Compound & Space group & Theory & Magnetic moment [μB per formula unit] \\
\hline
TaO₅As & Cc & r2SCAN & 0.00 \\
KBa3Pt8 & R3m & r2SCAN & 0.00 \\